Computed values

## CuInHfTe3 (Cmcm)
r2SCAN+rVV10 results
electron mass (along a): 0.15 m_e
electron mass (along c): 0.68 m_e
electron mass (along b): 1.6 m_e

## CsCuCrCl6 (C2)
r2SCAN+U+rVV10 results
electron mass (along b): 8.7 m_e

## ZnCrSF5 (P1)
r2SCAN+U results
electron mass (at 11° from [01−1]): 7.1 m_e
electron mass (at 6° from [1−1−1]): 26 m_e
electron mass (at 14° from [110]): 28 m_e

## Cs2RbTlI4 (P2/m)
r2SCAN+rVV10 results
electron mass (along b): 0.32 m_e
electron mass (at 11° from [101]): 0.67 m_e
electron mass (at 11° from [10−1]): 3.3 m_e

## C17H17N3O (P21)
r2SCAN+rVV10 results
electron mass (along b): 49 m_e

## Hg3HfSe2F6 (P-3m1)
r²SCAN results
electron mass (in the ab plane): 0.69 m_e
electron mass (along c): 0.68 m_e

## YInMo2O8 (P-3m1)
r2SCAN+U results
electron mass (in the ab plane): 1.1 m_e
electron mass (along c): 18 m_e

## LiZnI3 (P-1)
r2SCAN+rVV10 results
electron mass (at 21° from [10−1]): 0.55 m_e
electron mass (at 8° from the normal to the ac plane): 0.84 m_e
electron mass (at 23° from c): 1.1 m_e